First-principles data

We ran r2SCAN on Ca2Pt7InP3 (I-4m2) and found that its field gradient Vzz (Ca) is 0.40 ×10²¹ V/m², its field gradient's asymmetry (Ca) is 0.86, its quadrupole coupling size (Ca) is 0.395 MHz, its highest NQR line (Ca) is 0.078 MHz, its field gradient Vzz (In) is 2.15 ×10²¹ V/m² and its field gradient's asymmetry (In) is 0.00. We ran r2SCAN+rVV10 on Sr2PdO3 (Immm) and found that its calculated band gap is 0.57 eV. When the cubic SrF2 (111)/cubic Li2S (111) interface is calculated with r2SCAN+rVV10, the work of separation is 0.974 J/m², the shortest distance across is 1.82 Å and the interface dipole is 0.178 eV. We ran r2SCAN on Mg5Pt3 (C2/m) and found that its absorption of a small sphere in water (400 to 700 nm) is 23 μm²/μm³ and its absorption of a small sphere in water (700 to 1350 nm) is 3.7 μm²/μm³. When PbTcO3 (Fd-3m) is calculated with r2SCAN, the mean spins with what they induce (Tc) is 2.51 μB. We ran r2SCAN+rVV10 on MgBr2 on PdS2 and found that its binding energy is 11.3 meV/Å², its spacing is 3.38 Å and its interface dipole is -0.128 eV. When a native N interstitial in CuPN2 (I-42d) (μ_i fixed by the host's decomposition phases) is calculated with r2SCAN with HSE06 band edges, the formation energy with Fermi level at valence band top (charge -2) is 8.74 eV and the formation energy with Fermi level at valence band top (charge -3) is 11.82 eV. When LaCuOS (P4/nmm) is calculated with rVV10, the formation energy is -2.15 eV/atom. We ran PBEsol+U on delafossite LaCuO2 (R-3m) (+1.2% biaxial strain in the (0001) plane) and found that its lowest optical phonon at the zone centre (negative if imaginary) is 114.2 cm⁻¹. When Rh2As2SeS (Pm) is calculated with HSE06 (remark: doubtful: it includes the strain energy of another functional's geometry), the energy of mixing from RhAsS and RhAsSe in the Pmn21 structure is 11.70 meV/atom. When (C10H6)(C8H4N2) (P-1) is calculated with r2SCAN+rVV10, the elastic constant (C11) is 14.4 GPa, the elastic constant (C12) is 9.9 GPa, the elastic constant (C13) is 11.8 GPa, the elastic constant (C22) is 25.1 GPa, the elastic constant (C23) is 18.4 GPa and the elastic constant (C33) is 24.8 GPa. We ran HSE06 with spin–orbit coupling on the AlSb0.3125P0.6875/Ga0.125Al0.875As interface on AlAs0.5P0.5(001) and found that its electron barrier from the first layer into the second is 0.219 eV, its hole barrier from the first layer into the second is 0.402 eV, its calculated first layer's gap is 1.205 eV and its calculated second layer's gap is 1.826 eV. We ran r2SCAN+rVV10 on SrTh3Sb2 (P4/nmm) and found that its net magnetic moment is 0.00 μB/atom. We ran r2SCAN with HSE06 band edges on a native Cu interstitial in LaCuSe2 (P21/c) (in the growth regime where the defect forms most readily) and found that its formation energy with Fermi level in mid gap is 0.76 eV. We ran HSE06 with spin–orbit coupling on electrons as charge carriers in C4H7InO5 (Cmcm) and found that its Seebeck coefficient at 600 K (doping 1e+18 per cm³) is -556 μV/K, its Seebeck coefficient at 600 K (doping 1e+19 per cm³) is -360 μV/K, its Seebeck coefficient at 600 K (doping 1e+20 per cm³) is -175 μV/K and its Seebeck coefficient at 600 K (doping 1e+21 per cm³) is -47 μV/K. When BaNiCr2O8 (R-3) (absolute temperature 300 K) is calculated with r2SCAN+U, the frequency below which heat is carried in 100 nm grains (50%) is 67 cm-1 and the frequency below which heat is carried in 100 nm grains (90%) is 213 cm-1.